First-principles data

Crystal  Symmetry  Method  Result
Pb3SiGe8  P1  DFT-PBEsol  unit-cell volume (12 atoms) 318.7 Å³
PtCu2  P-3m1  EAM (force field)  unit-cell volume (3 atoms) 37.33 Å³; volume per atom 12.44 Å³
MgHg5S2Te4  P3m1  MACE-MPA-0 (machine-learned potential)  unit-cell volume (12 atoms) 400.5 Å³
Al  -  PET-OMAD-S (machine-learned potential)  unit-cell volume 64.72 Å³; number of atoms in the cell 4
Ga<sub>2</sub>NiRhSr  I-4m2  DFT-PBEsol  unit-cell volume (10 atoms) 181.2 Å³; volume per atom 18.12 Å³
MgIn2S4  Imma  vdW-DF-cx  unit-cell volume 619.9 Å³; number of formula units Z 4; volume per atom 22.14 Å³
GaZn<sub>3</sub>Ni<sub>3</sub>  R-3m  DFT (r2SCAN)  unit-cell volume (hexagonal axes, 21 atoms) 271.8 Å³
VO  P4/nmm  HSEsol  unit-cell volume 33.59 Å³; number of formula units Z 2
Ga<sub>3</sub>Zn  Pm-3m  DFT (r2SCAN)  unit-cell volume 67.52 Å³; number of atoms in the cell 4; volume per atom 16.88 Å³
Zr8AlIn3  Imm2  N12  unit-cell volume 515.6 Å³; number of formula units Z 2
tetragonal SrSnO3  I4/mcm  DFT-PBEsol  unit-cell volume 265.3 Å³; number of atoms in the cell 20
ordered Ge<sub>1.5</sub>Si<sub>1.5</sub>N<sub>4</sub>  C2  DFT (LDA)  unit-cell volume (28 atoms) 288.8 Å³